Calculations on La6Ni6P17 (I-43m) with r²SCAN, at 300 K with vibrations yield a volume at 300 K with vibrations by r2SCAN of 18.45 Å³ per atom.
With r²SCAN, at 300 K with vibrations, we obtain for Ta₄MoC₄ (P3m1, No. 156) a volume at 300 K with vibrations by r2SCAN of 11.90 Å³ per atom.